CaGeP2O8(1 1 -2) surface (space group #12), O-terminated, with O beneath
functional: r2SCAN meta-GGA
occupied surface-state energy relative to the VBM: 0.49 eV
empty surface state depth below E_C: 0.30 eV
directionally averaged tensile surface stress: 1.8 N/m

K3In2Bi2 (space group Immm)
functional: r2SCAN+rVV10
real part of the dielectric function at 633 nm: 6.4
imaginary part of the relative permittivity at 633 nm: 9.6